Task: estimate the HSE06 with spin–orbit coupling result for electrons in jeremejevite (Al$_{6}$(BO$_{3}$)$_{5}$F$_{3}$).
Answer: 600 K Seebeck coefficient when doped to 1e+18 carriers per cubic centimeter -512 μV/K, 600 K Seebeck coefficient when doped to 1e+19 carriers per cubic centimeter -316 μV/K and 600 K Seebeck coefficient when doped to 1e+20 carriers per cubic centimeter -138 μV/K

Q: What does r2SCAN give for Mg2FeCo3 (R-3m)?
A: The CIELAB lightness L* is 85, the redness (a*) is -1, the CIELAB b* is 5 and the CIELAB chroma is 5.

Q: What does r2SCAN+rVV10 give for a (110)-oriented surface of BaAu$_{2}$Sb$_{2}$ (P2$_{1}$/m, monoclinic)?
A: The electron work function is 3.7 eV.

Q: What does r2SCAN+U give for a random alloy of V0.75Fe1.25O3 (R-3c)?
A: The enthalpy of formation is -2.0 eV per atom.

Task: estimate the r2SCAN+rVV10 result for A7 P (R-3m) (at 300 K).
Answer: median phonon MFP for thermal transport 28 nm, median group velocity of heat-carrying phonons 3.5 km s⁻¹ and median τ of heat-carrying phonons 7.0 ps

Task: estimate the HSE06 with spin–orbit coupling result for holes in Be2TeSe (P-4m2).
Answer: 600 K Seebeck coefficient when doped to 1e+18 carriers per cubic centimeter 505 μV/K, 600 K Seebeck coefficient when doped to 1e+19 carriers per cubic centimeter 315 μV/K, 600 K Seebeck coefficient when doped to 1e+20 carriers per cubic centimeter 164 μV/K and 600 K Seebeck coefficient when doped to 1e+21 carriers per cubic centimeter 65 μV/K

Q: What does r2SCAN+D4 give for Ge$_{4}$Se$_{3}$S (P-1, triclinic)?
A: The net magnetic moment μ is 0.0 Bohr magnetons per atom.

Task: estimate the MACE-MPA-0 (machine-learned potential) result for Be$_{2}$Si$_{2}$PSb$_{3}$ (C2, monoclinic).
Answer: lowest ω$_{opt}$(Γ) (< 0 if imaginary) 81.24 cm⁻¹

Q: What does r2SCAN+rVV10 with HSE06 band edges give for the tetragonal FePt(101)/hexagonal MoS$_{2}$(0001) interface (remark: this method failed a lab check: a barrier's change between two metals on one substrate)?
A: The barrier height Φ$_{Bn}$ is 0.54 eV and the barrier height Φ$_{Bp}$ is 0.91 eV.

Task: estimate the r2SCAN result for GeTiO$_{3}$ (P4mm, tetragonal) (pressure: 4 GPa).
Answer: calculated bandgap energy 1.8 eV

Q: What does HSE06 give for Zn on Te's site in Zn3BeTe4 (I-42m)?
A: The transition level ε(-/2-) measured from the VBM is 1.89 eV and the transition level ε(-/2-) measured down from the CBM is 0.90 eV.

Q: What does PBEsol give for GaAlBAs$_{3}$ (Imm2, orthorhombic)?
A: The calculated E$_{g}$ (direct) is 0.638 eV.